First-principles data

* Mg2SeTe (No. 166): GGA-PBEsol theoretical max. energy gap near E_F 0.481 eV, theoretical HOMO-LUMO gap 0.481 eV
* Cs3IO5 (No. 63), O vacancy, 8g site at fractional coordinates 0.19, 0.75, 0.25, in equilibrium with the competing phases the host would decompose into: r²SCAN with HSE06 band edges (remark: further charges may be stable) defect formation energy at the valence band maximum (q = +2) -1.59 eV, defect formation energy at the valence band maximum (q = +1) -1.14 eV, defect formation energy at the valence band maximum (q = 0) 0.40 eV
* C2/m CuAl(10-1)/C2/m TaAs2(100) interface: r²SCAN+rVV10 interface separation energy 2.30 J/m2, d_min (film–substrate) 2.32 angstrom, contact potential -0.64 eV
* SrRuTeO6 (No. 149): r²SCAN Ru spin moment magnitude (with SOC) 1.16 Bohr magnetons
* P-6m2 InSe(0001) on Fm-3m Li2Te(111): r²SCAN+rVV10 interface separation energy 0.229 J/m2, d_min (film–substrate) 3.03 angstrom, potential step due to the interface dipole 0.125 eV
* ZnGa2GeN4 (No. 121): AMSET without the carriers' screening of phonons (r²SCAN's bands fitted to HSE06's, with spin-orbit coupling) fraction of hole scattering due to polar phonons in the pure crystal at 600 K 94 %, AMSET p-type PF_best/PF_worst at 600 K and the optimal doping for the best axis 1.0, maximum p-type power factor along the best axis at 600 K from AMSET 18.0 μW/(cm K²), AMSET electrical conductivity at 600 K for a hole concentration of 10¹⁹ cm⁻³ 15 S/cm, AMSET carrier mobility at a p-type doping level of 10¹⁹ cm⁻³ and T = 600 K 10 cm²/Vs
* Ta2Mo4B3C (No. 38): HSE density of states within about 0.4 eV of the Fermi energy 0.425 states/eV per atom
* Cu3Tl2SeS (No. 160): GGA-PBEsol bulk modulus K 38 GPa
* Rb3FeSe4 (C2): r²SCAN+rVV10 electron DOS mass m_de 12 m₀, conduction-band effective DOS at 300 K 1.1e+21 cm⁻³, energy offset of the next same-spin conduction band 0.00 eV, hole effective mass 2.3 m₀, valence band DOS mass 2.4 m₀, effective DOS N_v (T = 300 K) 9.1e+19 cm⁻³
* CsPaH2F8 (No. 147): r²SCAN shifted to the HSE06 gap direct absorption onset at α = 1 μm⁻¹ 6.80 eV, theoretical absorption threshold measured from the band-gap energy 0.03 eV, direct absorption onset at α = 10 μm⁻¹ 7.83 eV, direct absorption coefficient at 589 nm 0.00 per μm, ideal solar conversion efficiency of a 0.5 micron thick PV cell without phonon-assisted absorption 0.0 %
* LuScC3N6 (No. 146): GGA-PBEsol heat of formation -0.8 eV atom⁻¹
* Ta3VCo2 (No. 42), +0.5% axial strain in the [001] direction: HSE cell volume per atom 15 A^3/atom
* Cu3Ti2Ta2O12 (No. 12): r²SCAN C44 91.2 GPa, C55 160 GPa, C66 90.3 GPa, C15 1.7 GPa, C25 0.3 GPa, C35 -3.3 GPa
* Mg4AuIn2 (No. 139): r²SCAN intraband plasma frequency Ω_p 6.9 eV, root-mean-square Fermi velocity 1.17 ×10⁶ m/s, ω_log 12 meV, Allen–Dynes root-mean-square phonon frequency ω_2 16 meV, Eliashberg function moment 2∫ω α²F(ω) dω 90 meV², phonon energy ħω where cumulative λ(ω) reaches λ/2 10 meV
* Ga7P5As2 (No. 160): GFN1-xTB (tight binding) cell volume per atom 23 A^3/atom
* LaAuBi (No. 12): r²SCAN+rVV10 per-atom electron population of the occupied Bi(6s) states 1.7, Bi 6s-band center vs. E_F (occupied states) -11.29 eV, per-atom electron population of the occupied Bi(6p) states 3.6, Bi 6p-band center vs. E_F (occupied states) -2.78 eV
* hexagonal close-packed Pb: r²SCAN CIE L* 88, a* -1, yellowness (b*) -5, C* value in CIELAB color space 6
* Mg2GaPN4 (No. 31), antisite Ga on the Mg sublattice: r²SCAN with HSE06 band edges (remark: further charges may be stable) (+1/-1) transition level above the valence band 3.77 eV, (+1/-1) transition level below the conduction band 0.28 eV
* NdMoO4Br (No. 2): r²SCAN per-atom electron population of the occupied Br(4p) states 5.5, DOS-weighted average of E − E_VBM over occupied Br 4p states -1.14 eV
* NaV2O5 (No. 59): revPBE+D3 heat of formation -2.2 eV atom⁻¹
* Ta5AlSb2 (No. 140): r²SCAN+rVV10 theoretical energy gap 0.0 eV
* Sc6RhCu2 (No. 71): r²SCAN mean atoms-in-molecules (AIM) charge on Sc 1.20 e, mean atoms-in-molecules (AIM) charge on Rh -3.12 e, mean atoms-in-molecules (AIM) charge on Cu -1.77 e
* Mg2InAlF8 (No. 12): r²SCAN C44 29.9 GPa, C55 28.3 GPa, C66 19.9 GPa, C15 1.0 GPa, C25 -23.1 GPa, C35 -21.6 GPa
* BiCrO4 (No. 70): HSE magnitude of the largest Cr magnetic moment within atomic spheres 0.81 Bohr magnetons